DFT results

crystal & symmetry & theory & result \\
\hline
SrCa2Ag2Sn2 & R-3m, No. 166 & DFT (r2SCAN) & elastic constant (C11) 98.6 GPa; elastic constant (C12) 30.8 GPa; elastic constant (C13) 16.2 GPa; elastic constant (C33) 56.2 GPa; elastic constant (C44) 20.5 GPa; elastic constant (C14) -0.7 GPa \\
CaFeF6 & P-1, No. 2 & r2SCAN+U & elastic constant (C24) 14.2 GPa; elastic constant (C25) 9.6 GPa; elastic constant (C26) -2.8 GPa; elastic constant (C34) -4.5 GPa; elastic constant (C35) -2.0 GPa; elastic constant (C36) -1.8 GPa \\
Ba2TiSe5 & P2_1/c, No. 14 & r2SCAN+rVV10 & elastic constant (C44) 22.8 GPa; elastic constant (C55) 21.9 GPa; elastic constant (C66) 29.5 GPa; elastic constant (C15) -0.8 GPa; elastic constant (C25) -0.3 GPa; elastic constant (C35) 0.9 GPa \\
Ca3CuRhO6 & C2/c, No. 15 & DFT (r2SCAN) & elastic constant (C44) 54.8 GPa; elastic constant (C55) 72.8 GPa; elastic constant (C66) 54.5 GPa; elastic constant (C15) 16.3 GPa; elastic constant (C25) -4.6 GPa; elastic constant (C35) -5.8 GPa \\
CsCl-type YbIn & - & DFT (r2SCAN) & elastic constant (C11) 58.8 GPa; elastic constant (C12) 41.3 GPa; elastic constant (C44) 46.6 GPa \\
Ca2PdRuO6 & C2/m, No. 12 & DFT (r2SCAN) & elastic constant (C44) 51.6 GPa; elastic constant (C55) 76.7 GPa; elastic constant (C66) 30.9 GPa; elastic constant (C15) 6.4 GPa; elastic constant (C25) -16.6 GPa; elastic constant (C35) -18.8 GPa \\
C24H26Cl2CoN4O16 & P-1, No. 2 & r2SCAN+rVV10 & elastic constant (C24) -1.2 GPa; elastic constant (C25) -3.4 GPa; elastic constant (C26) 7.4 GPa; elastic constant (C34) -5.3 GPa; elastic constant (C35) 2.9 GPa; elastic constant (C36) -1.7 GPa \\
Fe3Ga & Immm, No. 71 & DFT (r2SCAN) & elastic constant (C11) 185 GPa; elastic constant (C12) 139 GPa; elastic constant (C13) 146 GPa; elastic constant (C22) 293 GPa; elastic constant (C23) 49.3 GPa; elastic constant (C33) 273 GPa \\
C10H10Cd2N4O10 & P21/c & r2SCAN+rVV10 & elastic constant (C44) 6.8 GPa; elastic constant (C55) 25.0 GPa; elastic constant (C66) 9.7 GPa; elastic constant (C15) -16.2 GPa; elastic constant (C25) -3.6 GPa; elastic constant (C35) -17.8 GPa \\
Hf3Zn3C & Fd-3m, No. 227 & DFT (r2SCAN) & elastic constant (C11) 268 GPa; elastic constant (C12) 83.1 GPa; elastic constant (C44) 94.5 GPa \\
MgCu3 & P6_3/mmc, No. 194 & DFT (r2SCAN) & elastic constant (C11) 156 GPa; elastic constant (C12) 90.3 GPa; elastic constant (C13) 66.0 GPa; elastic constant (C33) 218 GPa; elastic constant (C44) 31.3 GPa \\
CuGe2P3 & Cc & DFT (r2SCAN) & elastic constant (C44) 50.3 GPa; elastic constant (C55) 51.1 GPa; elastic constant (C66) 65.9 GPa; elastic constant (C15) 15.5 GPa; elastic constant (C25) -15.5 GPa; elastic constant (C35) 0.0 GPa \\
V3Rh2Pt & P4/mmm, No. 123 & DFT (r2SCAN) & elastic constant (C11) 433 GPa; elastic constant (C12) 78.6 GPa; elastic constant (C13) 169 GPa; elastic constant (C33) 395 GPa; elastic constant (C44) 130 GPa; elastic constant (C66) 49.3 GPa \\
La4Pd12Pt & Im-3m, No. 229 & DFT (r2SCAN) & elastic constant (C11) 165 GPa; elastic constant (C12) 108 GPa; elastic constant (C44) 24.5 GPa \\
TiTa2V2B6 & Cmmm, No. 65 & DFT (r2SCAN) & elastic constant (C11) 625 GPa; elastic constant (C12) 110 GPa; elastic constant (C13) 144 GPa; elastic constant (C22) 624 GPa; elastic constant (C23) 143 GPa; elastic constant (C33) 519 GPa \\
Na3AlF6 & P21/c & DFT (r2SCAN) & elastic constant (C44) 34.2 GPa; elastic constant (C55) 27.5 GPa; elastic constant (C66) 35.2 GPa; elastic constant (C15) -1.7 GPa; elastic constant (C25) -6.7 GPa; elastic constant (C35) 11.4 GPa \\